Computed values

Formula; Space group; System; observed; Theory; Remark; Result
CaMgSnF6; P312, no. 149; -; -; r2SCAN; -; "calculated direct band gap 4.52 eV; calculated E_g^SOC 4.44 eV"
HgCdTe2; P-4m2; -; -; r2SCANh; -; "calculated direct band gap 0.75 eV; calculated E_g^SOC 0.48 eV; volumetric mass density 6.73 g/cm³; formation energy with respect to competing phases 5 meV/atom"
TbCuB5O10; Ibam, no. 72; -; -; HSE06; 4f levels left out; calculated direct band gap 4.64 eV
MgTa2N4; Cmcm; -; -; HSE06; -; "calculated direct band gap 1.86 eV; calculated E_g^SOC 1.29 eV; calculated lowest direct bandgap including spin-orbit interaction 1.85 eV"
RbBeBr3; C2/m; -; -; r2SCAN+rVV10; -; calculated direct band gap 5.42 eV
Rb2WI6; I4/m, no. 87; -; -; HSE06; -; calculated direct band gap 1.05 eV
C6H18CaN2O7; C2/c, no. 15; -; -; HSE06; -; "calculated direct band gap 6.50 eV; calculated E_g^SOC 6.50 eV"
YNbPt2Sn2; Pmn21, no. 31; -; -; HSE06; -; "calculated direct band gap 1.25 eV; calculated E_g^SOC 0.93 eV; calculated lowest direct bandgap including spin-orbit interaction 1.16 eV"
Na3Nd(BO3)2; P21/c, no. 14; -; -; r2SCAN; 4f levels left out; calculated direct band gap 4.55 eV
C16H19ClO2S; P-1, no. 2; -; -; HSE06; -; "calculated direct band gap 4.12 eV; calculated E_g^SOC 4.10 eV"
PtSiS; Pca21, no. 29; -; -; HSE06; -; calculated direct band gap 2.35 eV
ScOF; P41212, no. 92; -; -; HSE06; -; "calculated direct band gap 6.14 eV; calculated E_g^SOC 6.14 eV"
luzonite-type InGa3P4; P-43m; -; -; HSE06; -; "calculated direct band gap 2.05 eV; calculated E_g^SOC 2.02 eV"
InF3; R-3c; on the r2SCAN structure; band gap = 8.2 eV; G0W0@r2SCAN, plus r2SCAN's shift by spin-orbit coupling; -; calculated direct band gap 8.58 eV
K3Bi2CrSe6; C2/m, no. 12; -; -; HSE06; -; "calculated direct band gap 1.89 eV; calculated E_g^SOC 1.65 eV"
V2O3F3; P1; -; -; r2SCAN+U; -; calculated direct band gap 1.04 eV